* NaK3ZrSe2S2 (Cmm2): r2SCAN+SOC enthalpy of formation -1.4 eV atom⁻¹
* LaYFe$_2$Ge$_2$Si$_4$ (Amm2): SevenNet-l3i5 (machine-learned potential) lowest ω$_{opt}$(Γ) (< 0 if imaginary) 69.27 1/cm
* PbSb2O6-type CaSb2O6 (P-31m), interstitial Sb: r2SCAN with HSE06 band edges (remark: further charges may be stable) E(3+/+) - E$_{VBM}$ 2.42 eV, E$_{CBM}$ - E(3+/+) 2.36 eV
* Mg$_4$B$_2$S$_6$O$_{25}$ (P$\bar{3}$): r2SCAN meta-GGA m$_e$* 0.55 mₑ
* Cs$_2$Te$_2$ (Pbam), Sb substituting for Te (Sb$_\text{Te}$), at the chemical potential limit most favorable to the defect: r2SCAN+rVV10 with HSE06 band edges formation energy with the Fermi level at midgap 0.88 eV
* ordered Mg$_{0.4}$Cd$_{0.6}$Se (I$\bar{4}$m2), biaxial ε$_∥$ = -0.5%, (001) plane: r2SCAN meta-GGA E$_{strain}$ 0.186 meV atom⁻¹, mean biaxial stress (tension positive) -0.219 GPa
* KNa$_2$CuO$_2$ (I4mm): r2SCAN meta-GGA stiffness coefficient c$_{11}$ 79.4 GPa, stiffness coefficient c$_{12}$ 15.2 GPa, stiffness coefficient c$_{13}$ 36.7 GPa, stiffness coefficient c$_{33}$ 56.4 GPa, stiffness coefficient c$_{44}$ -0.3 GPa, stiffness coefficient c$_{66}$ 25.7 GPa
* Rb$_2$PbP$_2$S$_6$ (R$\bar{3}$m): r2SCAN+rVV10 energy above the hull (EAH) 73 meV atom⁻¹, cohesive energy per atom 3.55 eV atom⁻¹, mass per unit volume 3.41 g cm⁻³, E$_{form}$ (SOC) -0.771 eV atom⁻¹
* Ca$_3$RhBi$_3$ (Pnma): r2SCAN+rVV10 enthalpy of formation -0.8 eV atom⁻¹
* LiInMo$_3$O$_8$ (P3m1): r2SCAN+U shifted to the HSE06 gap ordinary-ray index of refraction at a wavelength of 589 nm 3.05, c-axis refractive index at 589 nm 2.33
* afwillite (Ca$_3$Si$_2$O$_6$(OH)$_2$·2H$_2$O): r2SCAN meta-GGA maximum longitudinal piezoelectric coefficient e$_{33}$* 0.84 C/m², maximum longitudinal piezoelectric coefficient d$_{33}$* 8.5 pC/N, unsigned hydrostatic piezo coefficient d$_h$ 5.7 pC/N, effective g$_{33}$ along the optimum direction 105 mV m/N, largest electromechanical coupling k_t² 6.4 %
* FrCuF3 (I4/mcm): HSE06 hybrid DFT computed energy gap 5.0 eV
* a-O-Zr-Al (18.2 at.% Zr and 18.2 at.% Al, balance O), La substituting for Zr (La$_\text{Zr}$), mean over sites, Fermi level at the valence band's top, against double hcp La and ω-Zr: r2SCAN meta-GGA (remark: the same calculation in HSE06 failed its lab check; a learned potential made the glass) formation energy of the 0 charge state 2.71 eV, formation energy of the -1 charge state 3.20 eV
* Ca$_2$PdAu$_3$Ga$_4$ (P$\bar{4}$m2): r2SCAN meta-GGA stiffness coefficient c$_{11}$ 108 GPa, stiffness coefficient c$_{12}$ 63.4 GPa, stiffness coefficient c$_{13}$ 81.6 GPa, stiffness coefficient c$_{33}$ 133 GPa, stiffness coefficient c$_{44}$ 31.0 GPa, stiffness coefficient c$_{66}$ 21.6 GPa
* La$_3$Ru$_4$Si$_{12}$ (Cmce): r2SCAN meta-GGA unscreened plasma frequency 1.68 eV, v$_F$,rms 2.78 ×10⁵ m/s, product of resistivity and mean free path 50.9 ×10⁻¹⁶ Ω m², minimum plasma frequency 1.55 eV, largest intraband plasma frequency 1.76 eV, ρλ product along the best axis 46.3 ×10⁻¹⁶ Ω m²
* CsFe$_2$GeAs (I4mm): r2SCAN meta-GGA enthalpy of formation -0.1 eV atom⁻¹
* Be$_3$ZnO$_4$ (I$\bar{4}$2m): B3PW91 computed energy gap 6.6 eV
* C$_{15}$H$_{16}$N$_2$S (P$\bar{1}$): r2SCAN+rVV10 enthalpy of formation -0.1 eV atom⁻¹
* Mn3Sb(PO4)6 (R3): r2SCAN+U relative change in magnetic moment per unit volumetric strain, (dM/M)/(dV/V) 0.16, bulk modulus 76.0 GPa
* BaPd$_2$Sn (P6$_3$/mmc): r2SCAN meta-GGA (remark: metallic, and in good metals electrons carry most of the heat) B/G 2.50, compressional wave velocity 3.48 km s⁻¹, v$_t$ 1.78 km s⁻¹, Debye velocity 1.99 km s⁻¹, θ$_{Debye}$ 200 K, minimum lattice thermal conductivity 0.45 W/m·K
* Ca$_3$Mg$_4$Pd$_4$ (Immm): r2SCAN meta-GGA average QTAIM atomic volume of Ca 14.8 Å3, average QTAIM atomic volume of Mg 8.3 Å3, average QTAIM atomic volume of Pd 40.3 Å3
* rocksalt mercury selenide(110) slab, top layer a half layer of HgSe, then HgSe: r2SCAN meta-GGA workfunction 4.9 eV
* C$_8$H$_5$CoKO$_5$ (C2/c): r2SCAN+rVV10 shortest H–O distance 0.96 angstrom, shortest H–C distance 1.08 angstrom, shortest C–O distance 1.26 angstrom, first-neighbor distance r(C–C) 1.39 angstrom, shortest Co–O distance 1.96 angstrom, shortest K–O distance 2.64 angstrom
* Zr$_2$Cu/ZnO(000$\bar{1}$) stack: r2SCAN meta-GGA interfacial energy per unit area (γ$_{int}$) -4.72 J m-2